Computed values

cubic F6GaK2Na (Fm-3m); PBE; cell volume 594.8 Å³; number of atoms in the cell 40
orthorhombic As2Ga2InP (Imm2); HSE06; conventional cell volume (12 atoms) 285.7 Å³